formula & symmetry & case & theory & remark & result \\
\hline
Ti4PbSn & #187 & - & r2SCAN meta-GGA & - & electronic DOS in a window of about ±0.2 eV centered on the Fermi energy 0.550 states/eV per atom \\
FeNi & #12 & - & r2SCAN meta-GGA & - & bandwidth of hyperbolic dispersion 0.00 eV; average interband contribution to Im(ε) in the 800–2500 nm range 24 \\
Mg8C8GeN15 & #160 & close pair & HSE06 hybrid DFT & doubtful: it includes the strain energy of another functional's geometry & defect pairing energy (negative when pairing is favourable) -3.000 eV \\
Mn3Pd5 & #65 & - & DFT (PBEsol) & - & mass density 10.25 g cm⁻³; E_hull (compound itself excluded from the hull) 1 meV per atom; density of states at the Fermi level 0.49 per eV per atom \\
La8CoSn2 & #12 & - & r2SCAN meta-GGA & - & lanthanum 5d density of states at the Fermi energy per eV per lanthanum atom 0.79; lanthanum 4f density of states at the Fermi energy per eV per lanthanum atom 0.094; cobalt 3d density of states at the Fermi energy per eV per cobalt atom 0.52; tin 5s density of states at the Fermi energy per eV per tin atom 0.020; tin 5p density of states at the Fermi energy per eV per tin atom 0.16 \\
TiRh2 & #65 & - & r2SCAN meta-GGA & - & main component Vzz of the EFG tensor at Ti 0.74 ×10²¹ V/m²; EFG asymmetry parameter η at the Ti site 0.14; magnitude of e²qQ/h at the Ti site 4.42 MHz; maximum titanium nuclear quadrupole resonance (NQR) frequency 0.946 MHz \\
Y2Pd3ZnGa4 & #115 & - & r2SCAN meta-GGA & - & ε′(633 nm) -10; ε″(633 nm) 10 \\
fcc Au(111)/orthorhombic SrSn(001) junction, fit 4 & - & - & r2SCAN+rVV10 & - & work of interfacial separation 1.76 J/m2; shortest distance across the interface 2.70 angstrom; ΔΦ (Au relative to SrSn) 1.69 eV \\
Sr2Zn4GaAl3 & P-4m2 & - & r2SCAN meta-GGA & - & heat of formation -0.30 eV atom⁻¹ \\
VZn2 & I4/mmm & (107) surface & r2SCAN meta-GGA & - & electron work function 4.37 eV \\
AgCs2GaF6 & #164 & - & DFT (PBEsol) & - & lowest optical phonon frequency at Γ (imaginary shown as negative) 43.74 cm⁻¹; ⟨ε∞⟩ 2.307; n_avg (long-wavelength limit, mean over directions) 1.519; birefringence (ne − no) 0.034 \\
BaCaMg17 & #160 & - & r2SCAN meta-GGA & - & main component Vzz of the EFG tensor at Ba 0.00 ×10²¹ V/m²; main component Vzz of the EFG tensor at Ca 0.05 ×10²¹ V/m²; EFG asymmetry parameter η at the Ca site 0.00; magnitude of e²qQ/h at the Ca site 0.051 MHz; maximum calcium nuclear quadrupole resonance (NQR) frequency 0.011 MHz \\
C9H17NO3 & #2 & - & r2SCAN+rVV10 & - & main component Vzz of the EFG tensor at N -6.30 ×10²¹ V/m²; EFG asymmetry parameter η at the N site 0.31; magnitude of e²qQ/h at the N site 3.11 MHz; maximum nitrogen nuclear quadrupole resonance (NQR) frequency 2.57 MHz \\
BaN6 & #11 & La_Ba center, 1 in 4 & r2SCAN+D4 & doubtful: it includes the strain energy of another functional's geometry & substitution energy 1.23 eV \\
Cs2Cd2SnTe4 & #12 & -3% uniaxial strain along [100], other dimensions held & HISS & - & calculated VBM–CBM gap 1.85 eV \\
TaTiCo6 & #25 & +2% biaxial strain in the (001) plane, other dimensions held & DFT (PBEsol) & - & magnetic moment 0.59 μ_B/atom \\